DFT results

We ran HSE06+D3(BJ) on Ca₂LaP₂ (R3̄m) and found that its conventional cell volume (hexagonal axes, 15 atoms) is 459.1 Å³.